Calculated properties

r2SCAN+rVV10 and r2SCAN gives ClErH2O2 (P21/m) an electron polaron coupling constant α of 3.37, a polaron binding energy E_pol (electron) of 169 meV, a polaron effective mass m*p (electron) of 2.1 m₀, a dimensionless Fröhlich hole–phonon coupling constant of 4.42, a hole-polaron binding energy Eb of 226 meV and an average longitudinal optical (LO) phonon energy of 48 meV.
r2SCAN predicts that GaHf2Pd2Sb (I-42d) has an electron polaron coupling constant α of 0.186, a polaron binding energy E_pol (electron) of 4.6 meV, a polaron effective mass m*p (electron) of 0.58 m₀, a dimensionless Fröhlich hole–phonon coupling constant of 0.221 and a hole-polaron binding energy Eb of 5.4 meV.
r2SCAN+rVV10 and r2SCAN predicts that CuC3N3H4Br (P-1) has an electron polaron coupling constant α of 4.31, a polaron binding energy E_pol (electron) of 92 meV, a dimensionless Fröhlich hole–phonon coupling constant of 7.40 and an average longitudinal optical (LO) phonon energy of 19 meV.
r2SCAN predicts that SZn (P3m1) has an electron polaron coupling constant α of 0.534, a polaron binding energy E_pol (electron) of 23 meV, a polaron effective mass m*p (electron) of 0.22 m₀ and an average longitudinal optical (LO) phonon energy of 42 meV.
r2SCAN gives Lu2O4Sr (Cmcm) an electron polaron coupling constant α of 2.41, a polaron binding energy E_pol (electron) of 158 meV, a polaron effective mass m*p (electron) of 1.1 m₀, a dimensionless Fröhlich hole–phonon coupling constant of 4.90, a hole-polaron binding energy Eb of 342 meV and an average longitudinal optical (LO) phonon energy of 64 meV.
r2SCAN gives Na2P2S6 (P21/m) an electron polaron coupling constant α of 3.96, a polaron binding energy E_pol (electron) of 117 meV and an average longitudinal optical (LO) phonon energy of 28 meV.
r2SCAN gives Cd2Na4O10Si3 (C2/c) an electron polaron coupling constant α of 2.28, a polaron binding energy E_pol (electron) of 137 meV, a polaron effective mass m*p (electron) of 0.70 m₀, a dimensionless Fröhlich hole–phonon coupling constant of 6.73 and an average longitudinal optical (LO) phonon energy of 58 meV.
r2SCAN predicts that FO4RbS (P-1) has an electron polaron coupling constant α of 17.6 and an average longitudinal optical (LO) phonon energy of 24 meV.
r2SCAN gives Ga4O7Sr (C2/c) an electron polaron coupling constant α of 2.23, a polaron binding energy E_pol (electron) of 117 meV, a polaron effective mass m*p (electron) of 0.57 m₀, a dimensionless Fröhlich hole–phonon coupling constant of 8.16 and an average longitudinal optical (LO) phonon energy of 51 meV.
r2SCAN predicts that Ag2Al2S3Te (C2) has an electron polaron coupling constant α of 0.494, a polaron binding energy E_pol (electron) of 19 meV, a polaron effective mass m*p (electron) of 0.25 m₀ and an average longitudinal optical (LO) phonon energy of 37 meV.
r2SCAN predicts that BaGa2Mg2N4 (Cm) has an electron polaron coupling constant α of 0.901, a polaron binding energy E_pol (electron) of 52 meV, a polaron effective mass m*p (electron) of 0.29 m₀, a dimensionless Fröhlich hole–phonon coupling constant of 2.28, a hole-polaron binding energy Eb of 133 meV and a hole effective mass including the polaron correction of 3.4 m₀.
r2SCAN gives Ba3O9PdSn2 (P-3m1) an electron polaron coupling constant α of 1.09, a polaron binding energy E_pol (electron) of 60 meV, a polaron effective mass m*p (electron) of 0.57 m₀ and an average longitudinal optical (LO) phonon energy of 55 meV.
r2SCAN gives Al2O7SiSr2 (P21) an electron polaron coupling constant α of 2.39, a polaron binding energy E_pol (electron) of 146 meV, a polaron effective mass m*p (electron) of 0.71 m₀, a dimensionless Fröhlich hole–phonon coupling constant of 9.22 and an average longitudinal optical (LO) phonon energy of 59 meV.
r2SCAN+rVV10 and r2SCAN gives BrCsI2 (Pnma) an electron polaron coupling constant α of 4.14, a polaron binding energy E_pol (electron) of 54 meV, a polaron effective mass m*p (electron) of 3.9 m₀, a dimensionless Fröhlich hole–phonon coupling constant of 8.22 and an average longitudinal optical (LO) phonon energy of 12 meV.
r2SCAN gives B3LiS6Sr (Cc) an electron polaron coupling constant α of 3.64, a polaron binding energy E_pol (electron) of 116 meV, a polaron effective mass m*p (electron) of 5.5 m₀, a dimensionless Fröhlich hole–phonon coupling constant of 3.45, a hole-polaron binding energy Eb of 108 meV and a hole effective mass including the polaron correction of 4.3 m₀.
r2SCAN gives GaIn3N4 (Cm) an electron polaron coupling constant α of 0.151, a polaron binding energy E_pol (electron) of 11 meV, a dimensionless Fröhlich hole–phonon coupling constant of 0.713, a hole-polaron binding energy Eb of 53 meV and an average longitudinal optical (LO) phonon energy of 73 meV.
r2SCAN+rVV10 and r2SCAN gives As2InK2Na (Ibam) an electron polaron coupling constant α of 0.655, a polaron binding energy E_pol (electron) of 14 meV, a polaron effective mass m*p (electron) of 0.17 m₀ and an average longitudinal optical (LO) phonon energy of 21 meV.
r2SCAN predicts that LiH (Fm-3m) has an electron polaron coupling constant α of 1.17, a polaron binding energy E_pol (electron) of 166 meV, a polaron effective mass m*p (electron) of 0.43 m₀, a dimensionless Fröhlich hole–phonon coupling constant of 1.75, a hole-polaron binding energy Eb of 250 meV and a hole effective mass including the polaron correction of 0.95 m₀.
r2SCAN gives CuOSeY (P4/nmm) an electron polaron coupling constant α of 0.979, a polaron binding energy E_pol (electron) of 36 meV, a polaron effective mass m*p (electron) of 0.33 m₀, a dimensionless Fröhlich hole–phonon coupling constant of 1.89, a hole-polaron binding energy Eb of 70 meV and a hole effective mass including the polaron correction of 1.3 m₀.
r2SCAN+rVV10 and r2SCAN predicts that Mg4SeTe3 (P-4m2) has an electron polaron coupling constant α of 0.635, a polaron binding energy E_pol (electron) of 24 meV, a polaron effective mass m*p (electron) of 0.28 m₀, a dimensionless Fröhlich hole–phonon coupling constant of 1.28 and a hole-polaron binding energy Eb of 49 meV.
r2SCAN gives C3Na3O9Y (Ama2) an electron polaron coupling constant α of 3.81, a polaron binding energy E_pol (electron) of 224 meV, a polaron effective mass m*p (electron) of 1.9 m₀, a dimensionless Fröhlich hole–phonon coupling constant of 7.72 and an average longitudinal optical (LO) phonon energy of 56 meV.
r2SCAN+rVV10 and r2SCAN predicts that CaSc2Te4 (P2/m) has an electron polaron coupling constant α of 0.889, a polaron binding energy E_pol (electron) of 25 meV, a polaron effective mass m*p (electron) of 0.53 m₀, a dimensionless Fröhlich hole–phonon coupling constant of 0.702, a hole-polaron binding energy Eb of 20 meV and a hole effective mass including the polaron correction of 0.32 m₀.
r2SCAN gives Cu3NbS3Se (R3m) an electron polaron coupling constant α of 0.137, a polaron binding energy E_pol (electron) of 6.4 meV, a polaron effective mass m*p (electron) of 1.2 m₀, a dimensionless Fröhlich hole–phonon coupling constant of 0.115, a hole-polaron binding energy Eb of 5.4 meV and a hole effective mass including the polaron correction of 0.89 m₀.
r2SCAN+rVV10 and r2SCAN predicts that SnBr2 (Pnma) has an electron polaron coupling constant α of 3.64, a polaron binding energy E_pol (electron) of 66 meV and an average longitudinal optical (LO) phonon energy of 17 meV.